Task: estimate the r2SCAN+rVV10 result for Si74H26 glass (2.272 g/cc) (remark: a learned potential made the glass; this method failed its lab check; its conductivities tend to be low).
Answer: Allen–Feldman thermal conductivity κ_AF at T = 100 K 0.362 W/m-K, Allen–Feldman thermal conductivity κ_AF at T = 150 K 0.465 W/m-K, Allen–Feldman thermal conductivity κ_AF at T = 200 K 0.528 W/m-K, Allen–Feldman thermal conductivity κ_AF at T = 250 K 0.568 W/m-K, Allen–Feldman thermal conductivity κ_AF at T = 400 K 0.625 W/m-K and Allen–Feldman thermal conductivity κ_AF at T = 500 K 0.641 W/m-K

Q: What does r2SCAN+rVV10 give for SiO1.106N0.596 glass (remark: a learned potential made the glass; this method failed its lab check; its conductivities tend to be low)?
A: The Allen–Feldman thermal conductivity κ_AF at T = 100 K is 0.430 W/m-K, the Allen–Feldman thermal conductivity κ_AF at T = 150 K is 0.650 W/m-K, the Allen–Feldman thermal conductivity κ_AF at T = 200 K is 0.812 W/m-K, the Allen–Feldman thermal conductivity κ_AF at T = 250 K is 0.934 W/m-K, the Allen–Feldman thermal conductivity κ_AF at T = 400 K is 1.16 W/m-K and the Allen–Feldman thermal conductivity κ_AF at T = 500 K is 1.24 W/m-K.

Task: estimate the r2SCAN+rVV10 result for 73.4TiO2–12Nb2O5–8.9Al2O3–5.7La2O3 glass (mol%) (remark: a learned potential made the glass; this method failed its lab check; its conductivities tend to be low).
Answer: Allen–Feldman thermal conductivity κ_AF at T = 600 K 1.27 W/m-K

Task: estimate the r2SCAN+rVV10 result for Ge20Ag19Te61 glass (remark: a learned potential made the glass; this method failed its lab check; its conductivities tend to be low).
Answer: Allen–Feldman thermal conductivity κ_AF at T = 100 K 0.152 W/m-K, Allen–Feldman thermal conductivity κ_AF at T = 150 K 0.158 W/m-K, Allen–Feldman thermal conductivity κ_AF at T = 200 K 0.160 W/m-K, Allen–Feldman thermal conductivity κ_AF at T = 250 K 0.161 W/m-K, Allen–Feldman thermal conductivity κ_AF at T = 400 K 0.163 W/m-K and Allen–Feldman thermal conductivity κ_AF at T = 500 K 0.163 W/m-K

Task: estimate the r2SCAN+rVV10 result for 80.2ZrO2–7Al2O3–12.8SiO2 glass (mol%) (remark: a learned potential made the glass; this method failed its lab check; its conductivities tend to be low).
Answer: Allen–Feldman thermal conductivity κ_AF at T = 600 K 1.16 W/m-K

Task: estimate the r2SCAN+rVV10 result for 52HfO2–32SiO2–16SrO glass (mol%) (remark: a learned potential made the glass; this method failed its lab check; its conductivities tend to be low).
Answer: Allen–Feldman thermal conductivity κ_AF at T = 600 K 0.675 W/m-K

Task: estimate the r2SCAN+rVV10 result for As12Te50S38 glass (remark: a learned potential made the glass; this method failed its lab check; its conductivities tend to be low).
Answer: Allen–Feldman thermal conductivity κ_AF at T = 100 K 0.129 W/m-K, Allen–Feldman thermal conductivity κ_AF at T = 150 K 0.135 W/m-K, Allen–Feldman thermal conductivity κ_AF at T = 200 K 0.138 W/m-K, Allen–Feldman thermal conductivity κ_AF at T = 250 K 0.139 W/m-K, Allen–Feldman thermal conductivity κ_AF at T = 400 K 0.140 W/m-K and Allen–Feldman thermal conductivity κ_AF at T = 500 K 0.141 W/m-K

Q: What does r2SCAN+rVV10 give for amorphous Hf82Mg10La8 oxide (remark: a learned potential made the glass; this method failed its lab check; its conductivities tend to be low)?
A: The Allen–Feldman thermal conductivity κ_AF at T = 600 K is 0.991 W/m-K.

Q: What does r2SCAN+rVV10 give for 42In2O3–26.1Ga2O3–31.9WO3 glass (mol%) (remark: a learned potential made the glass; this method failed its lab check; its conductivities tend to be low)?
A: The Allen–Feldman thermal conductivity κ_AF at T = 100 K is 0.393 W/m-K, the Allen–Feldman thermal conductivity κ_AF at T = 150 K is 0.505 W/m-K, the Allen–Feldman thermal conductivity κ_AF at T = 200 K is 0.579 W/m-K, the Allen–Feldman thermal conductivity κ_AF at T = 250 K is 0.631 W/m-K, the Allen–Feldman thermal conductivity κ_AF at T = 400 K is 0.712 W/m-K and the Allen–Feldman thermal conductivity κ_AF at T = 500 K is 0.738 W/m-K.

Task: estimate the r2SCAN+rVV10 result for amorphous Sn64Zn25Ge11 oxide (remark: a learned potential made the glass; this method failed its lab check; its conductivities tend to be low).
Answer: Allen–Feldman thermal conductivity κ_AF at T = 600 K 0.901 W/m-K

Q: What does r2SCAN+rVV10 give for Al0.58Si0.42O0.684N0.684 glass (remark: a learned potential made the glass; this method failed its lab check; its conductivities tend to be low)?
A: The Allen–Feldman thermal conductivity κ_AF at T = 100 K is 0.509 W/m-K, the Allen–Feldman thermal conductivity κ_AF at T = 150 K is 0.811 W/m-K, the Allen–Feldman thermal conductivity κ_AF at T = 200 K is 1.04 W/m-K, the Allen–Feldman thermal conductivity κ_AF at T = 250 K is 1.21 W/m-K, the Allen–Feldman thermal conductivity κ_AF at T = 400 K is 1.51 W/m-K and the Allen–Feldman thermal conductivity κ_AF at T = 500 K is 1.61 W/m-K.

Q: What does r2SCAN+rVV10 give for 52SnO2–28GeO2–20WO3 glass (mol%) (remark: a learned potential made the glass; this method failed its lab check; its conductivities tend to be low)?
A: The Allen–Feldman thermal conductivity κ_AF at T = 100 K is 0.341 W/m-K, the Allen–Feldman thermal conductivity κ_AF at T = 150 K is 0.445 W/m-K, the Allen–Feldman thermal conductivity κ_AF at T = 200 K is 0.514 W/m-K, the Allen–Feldman thermal conductivity κ_AF at T = 250 K is 0.564 W/m-K, the Allen–Feldman thermal conductivity κ_AF at T = 400 K is 0.647 W/m-K and the Allen–Feldman thermal conductivity κ_AF at T = 500 K is 0.674 W/m-K.

Task: estimate the r2SCAN+rVV10 result for 65.3Al2O3–34.7BaO glass (mol%) (remark: a learned potential made the glass; this method failed its lab check; its conductivities tend to be low).
Answer: Allen–Feldman thermal conductivity κ_AF at T = 100 K 0.390 W/m-K, Allen–Feldman thermal conductivity κ_AF at T = 150 K 0.573 W/m-K, Allen–Feldman thermal conductivity κ_AF at T = 200 K 0.706 W/m-K, Allen–Feldman thermal conductivity κ_AF at T = 250 K 0.802 W/m-K, Allen–Feldman thermal conductivity κ_AF at T = 400 K 0.963 W/m-K and Allen–Feldman thermal conductivity κ_AF at T = 500 K 1.02 W/m-K

Task: estimate the r2SCAN+rVV10 result for 32ZrO2–5GeO2–63TeO2 glass (mol%) (remark: a learned potential made the glass; this method failed its lab check; its conductivities tend to be low).
Answer: Allen–Feldman thermal conductivity κ_AF at T = 600 K 0.666 W/m-K

Q: What does r2SCAN+rVV10 give for amorphous Zr89Ti11 oxide (remark: a learned potential made the glass; this method failed its lab check; its conductivities tend to be low)?
A: The Allen–Feldman thermal conductivity κ_AF at T = 100 K is 0.501 W/m-K, the Allen–Feldman thermal conductivity κ_AF at T = 150 K is 0.725 W/m-K, the Allen–Feldman thermal conductivity κ_AF at T = 200 K is 0.885 W/m-K, the Allen–Feldman thermal conductivity κ_AF at T = 250 K is 0.997 W/m-K, the Allen–Feldman thermal conductivity κ_AF at T = 400 K is 1.17 W/m-K and the Allen–Feldman thermal conductivity κ_AF at T = 500 K is 1.22 W/m-K.

Q: What does r2SCAN+rVV10 give for amorphous Ti50Al30Hf20 oxide (remark: a learned potential made the glass; this method failed its lab check; its conductivities tend to be low)?
A: The Allen–Feldman thermal conductivity κ_AF at T = 100 K is 0.450 W/m-K, the Allen–Feldman thermal conductivity κ_AF at T = 150 K is 0.686 W/m-K, the Allen–Feldman thermal conductivity κ_AF at T = 200 K is 0.868 W/m-K, the Allen–Feldman thermal conductivity κ_AF at T = 250 K is 1.00 W/m-K, the Allen–Feldman thermal conductivity κ_AF at T = 400 K is 1.23 W/m-K and the Allen–Feldman thermal conductivity κ_AF at T = 500 K is 1.30 W/m-K.

Q: What does r2SCAN+rVV10 give for Sn14As5Se72Te9 glass (remark: a learned potential made the glass; this method failed its lab check; its conductivities tend to be low)?
A: The Allen–Feldman thermal conductivity κ_AF at T = 600 K is 0.135 W/m-K.

Task: estimate the r2SCAN+rVV10 result for 94HfO2–6MgO glass (mol%) (remark: a learned potential made the glass; this method failed its lab check; its conductivities tend to be low).
Answer: Allen–Feldman thermal conductivity κ_AF at T = 600 K 0.991 W/m-K

Q: What does r2SCAN+rVV10 give for 68Al2O3–32Y2O3 glass (mol%) (remark: a learned potential made the glass; this method failed its lab check; its conductivities tend to be low)?
A: The Allen–Feldman thermal conductivity κ_AF at T = 100 K is 0.465 W/m-K, the Allen–Feldman thermal conductivity κ_AF at T = 150 K is 0.686 W/m-K, the Allen–Feldman thermal conductivity κ_AF at T = 200 K is 0.852 W/m-K, the Allen–Feldman thermal conductivity κ_AF at T = 250 K is 0.974 W/m-K, the Allen–Feldman thermal conductivity κ_AF at T = 400 K is 1.18 W/m-K and the Allen–Feldman thermal conductivity κ_AF at T = 500 K is 1.24 W/m-K.

Task: estimate the r2SCAN+rVV10 result for 47.9CaO–19.8Al2O3–32.3SiO2 glass (mol%) (remark: a learned potential made the glass; this method failed its lab check; its conductivities tend to be low).
Answer: Allen–Feldman thermal conductivity κ_AF at T = 600 K 1.12 W/m-K

Q: What does r2SCAN+rVV10 give for Sb21Si15Te64 glass (remark: a learned potential made the glass; this method failed its lab check; its conductivities tend to be low)?
A: The Allen–Feldman thermal conductivity κ_AF at T = 100 K is 0.118 W/m-K, the Allen–Feldman thermal conductivity κ_AF at T = 150 K is 0.123 W/m-K, the Allen–Feldman thermal conductivity κ_AF at T = 200 K is 0.125 W/m-K, the Allen–Feldman thermal conductivity κ_AF at T = 250 K is 0.125 W/m-K, the Allen–Feldman thermal conductivity κ_AF at T = 400 K is 0.127 W/m-K and the Allen–Feldman thermal conductivity κ_AF at T = 500 K is 0.127 W/m-K.

Task: estimate the r2SCAN+rVV10 result for 66.7TiO2–21.3Nb2O5–12La2O3 glass (mol%) (remark: a learned potential made the glass; this method failed its lab check; its conductivities tend to be low).
Answer: Allen–Feldman thermal conductivity κ_AF at T = 100 K 0.431 W/m-K, Allen–Feldman thermal conductivity κ_AF at T = 150 K 0.606 W/m-K, Allen–Feldman thermal conductivity κ_AF at T = 200 K 0.732 W/m-K, Allen–Feldman thermal conductivity κ_AF at T = 250 K 0.823 W/m-K, Allen–Feldman thermal conductivity κ_AF at T = 400 K 0.972 W/m-K and Allen–Feldman thermal conductivity κ_AF at T = 500 K 1.02 W/m-K

Q: What does r2SCAN+rVV10 give for 81ZrO2–19SrO glass (mol%) (remark: a learned potential made the glass; this method failed its lab check; its conductivities tend to be low)?
A: The Allen–Feldman thermal conductivity κ_AF at T = 100 K is 0.454 W/m-K, the Allen–Feldman thermal conductivity κ_AF at T = 150 K is 0.630 W/m-K, the Allen–Feldman thermal conductivity κ_AF at T = 200 K is 0.753 W/m-K, the Allen–Feldman thermal conductivity κ_AF at T = 250 K is 0.838 W/m-K, the Allen–Feldman thermal conductivity κ_AF at T = 400 K is 0.968 W/m-K and the Allen–Feldman thermal conductivity κ_AF at T = 500 K is 1.01 W/m-K.

Q: What does r2SCAN+rVV10 give for amorphous Sb34Se37S29 (remark: a learned potential made the glass; this method failed its lab check; its conductivities tend to be low)?
A: The Allen–Feldman thermal conductivity κ_AF at T = 600 K is 0.174 W/m-K.